Computed values

Calculations on Mg₃Sc₆Hf₂Ti (Cmmm, orthorhombic) with hybrid DFT (HSE06) yield a unit-cell volume of 555.5 Å³ and a number of formula units Z of 2.
With PET-MAD-S 1.6 (machine-learned potential), we obtain for Si₄CGe₃ (Pm, monoclinic) a unit-cell volume (Z = 2) of 294.9 Å³.
Calculations on VCoGa2 (P4/mmm) with r2SCAN+rVV10 yield a unit-cell volume (4 atoms) of 50.16 Å³.
Calculations on Mg4Ag3 (I4/mmm) with DFT (r2SCAN) yield a unit-cell volume (14 atoms) of 259.4 Å³.